Crystal	Space group	Theory	Calculated least direct gap [eV]	Calculated band gap with spin-orbit coupling [eV]
Cs4SrH6	R-3c, no. 167	DFT-HSE06	4.03	3.99